NaCuZrS$_3$ (space group Cmcm, no. 63)
functional: r²SCAN+rVV10
unit cell volume (24 atoms): 459.6 Å³
volume per atom: 19.15 Å³

Fe$_3$Ni (space group P4/mmm, no. 123)
functional: DFT (r2SCAN)
unit cell volume: 46.20 Å³
number of atoms in the cell: 4

SrCd$_2$As$_2$ (space group P$\bar{3}$m1, no. 164)
functional: PET-OMAD-S (machine-learned potential)
unit-cell volume: 125.2 Å³
number of atoms in the cell: 5

Sc$_3$CO$_2$ (space group C2/m, no. 12)
functional: DFT (r2SCAN)
unit cell volume: 277.9 Å³
number of formula units Z: 4

H2CoO2 (space group P-3m1)
functional: r²SCAN+rVV10
unit cell volume: 38.04 Å³
number of atoms in the cell: 5

Os$_2$AlSi$_2$ (space group I4/mmm, no. 139)
functional: vdW-DF-cx
unit-cell volume: 133.6 Å³
number of formula units Z: 2

BaLu$_2$NiO$_5$ (space group Immm, no. 71)
functional: MACE-MPA-0 (machine-learned potential)
unit cell volume: 240.4 Å³
number of atoms in the cell: 18
volume per atom: 13.36 Å³

GaAs (space group Cmc2$_1$, no. 36)
functional: MACE-MPA-0 (machine-learned potential)
unit cell volume: 189.6 Å³
number of formula units Z: 4